Calculated properties

Calculations on Rh5B4 (space group P63/mmc) with r²SCAN (remark: metallic, and in good metals electrons carry most of the heat) yield a Pugh's ratio B/G of 2.93, a longitudinal elastic wave velocity (v_l) of 6.40 km s⁻¹, a shear wave velocity of 3.10 km s⁻¹, a Debye sound velocity v_D of 3.48 km s⁻¹, a Debye temp. of 470 K and a κ_L,min of 1.4 W/(m K). With r²SCAN, we obtain for Pd15ZnBi4 (space group P4/mmm) (remark: metallic, and in good metals electrons carry most of the heat) a Pugh's ratio B/G of 3.70, a longitudinal elastic wave velocity (v_l) of 3.99 km s⁻¹, a shear wave velocity of 1.78 km s⁻¹, a Debye sound velocity v_D of 2.01 km s⁻¹, a Debye temp. of 234 K and a κ_L,min of 0.64 W/(m K). With r²SCAN, we obtain for CaGeNRu2 (space group Cmcm) (remark: metallic, and in good metals electrons carry most of the heat) a Pugh's ratio B/G of 2.55, a longitudinal elastic wave velocity (v_l) of 5.84 km s⁻¹, a shear wave velocity of 2.96 km s⁻¹, a Debye sound velocity v_D of 3.32 km s⁻¹, a Debye temp. of 397 K and a κ_L,min of 1.1 W/(m K). With r2SCAN+rVV10, we obtain for C9H16O5S (space group P21) a Pugh's ratio B/G of 1.89, a longitudinal elastic wave velocity (v_l) of 4.08 km s⁻¹, a shear wave velocity of 2.27 km s⁻¹, a Debye sound velocity v_D of 2.53 km s⁻¹, a Debye temp. of 372 K and a κ_L,min of 1.2 W/(m K). Calculations on C8H8Cl2O6 (space group P21/c) with r2SCAN+rVV10 yield a Pugh's ratio B/G of 1.72, a longitudinal elastic wave velocity (v_l) of 4.22 km s⁻¹, a shear wave velocity of 2.42 km s⁻¹, a Debye sound velocity v_D of 2.69 km s⁻¹, a Debye temp. of 368 K and a κ_L,min of 1.1 W/(m K). With r²SCAN, we obtain for Sr4Ti3O10 (space group I4/mmm) a Pugh's ratio B/G of 1.64, a longitudinal elastic wave velocity (v_l) of 7.63 km s⁻¹, a shear wave velocity of 4.42 km s⁻¹, a Debye sound velocity v_D of 4.91 km s⁻¹, a Debye temp. of 628 K and a κ_L,min of 1.7 W/(m K). With r2SCAN+rVV10, we obtain for C10H16ClN (space group P21) a Pugh's ratio B/G of 2.67, a longitudinal elastic wave velocity (v_l) of 3.59 km s⁻¹, a shear wave velocity of 1.80 km s⁻¹, a Debye sound velocity v_D of 2.02 km s⁻¹, a Debye temp. of 283 K and a κ_L,min of 0.89 W/(m K). With r²SCAN, we obtain for Bi2MgPt2Ti (space group I-42d) (remark: metallic, and in good metals electrons carry most of the heat) a Pugh's ratio B/G of 2.63, a longitudinal elastic wave velocity (v_l) of 3.84 km s⁻¹, a shear wave velocity of 1.93 km s⁻¹, a Debye sound velocity v_D of 2.16 km s⁻¹, a Debye temp. of 231 K and a κ_L,min of 0.55 W/(m K). Calculations on MnNiSn (space group F-43m) with r²SCAN (remark: metallic, and in good metals electrons carry most of the heat) yield a Pugh's ratio B/G of 2.30, a longitudinal elastic wave velocity (v_l) of 4.62 km s⁻¹, a shear wave velocity of 2.43 km s⁻¹, a Debye sound velocity v_D of 2.71 km s⁻¹, a Debye temp. of 314 K and a κ_L,min of 0.79 W/(m K). With r2SCAN+rVV10, we obtain for potassium trithiostannate (space group P-1) a Pugh's ratio B/G of 2.08, a longitudinal elastic wave velocity (v_l) of 3.40 km s⁻¹, a shear wave velocity of 1.84 km s⁻¹, a Debye sound velocity v_D of 2.05 km s⁻¹, a Debye temp. of 199 K and a κ_L,min of 0.42 W/(m K). With r2SCAN+rVV10, we obtain for Cs2Ni3Se4 (space group Fmmm) a Pugh's ratio B/G of 2.01, a longitudinal elastic wave velocity (v_l) of 2.94 km s⁻¹, a shear wave velocity of 1.61 km s⁻¹, a Debye sound velocity v_D of 1.79 km s⁻¹, a Debye temp. of 180 K and a κ_L,min of 0.39 W/(m K). Calculations on Ga5MnSc (space group P4/mmm) with r²SCAN (remark: metallic, and in good metals electrons carry most of the heat) yield a Pugh's ratio B/G of 1.73, a longitudinal elastic wave velocity (v_l) of 4.77 km s⁻¹, a shear wave velocity of 2.72 km s⁻¹, a Debye sound velocity v_D of 3.02 km s⁻¹, a Debye temp. of 352 K and a κ_L,min of 0.87 W/(m K).